Calculated properties

Within rev-vdW-DF2, rhombohedral GeSc<sub>2</sub>Se<sub>2</sub>Te<sub>2</sub> (R3m) is found to have a unit cell volume (hexagonal axes, Z = 3) of 569.5 Å³.